Compound & Space group & Functional & Result \\
\hline
Al2MnZr & Cmcm, orthorhombic & r²SCAN & mean interband ε2 from 800 to 2500 nm 29 \\
LaP(100) (Fm-3m)/GeTe(100) (Fm-3m) heterojunction & - & r2SCAN+rVV10 with HSE06 band edges & valence offset (film less substrate) -0.702 eV; conduction offset (film less substrate) -0.910 eV \\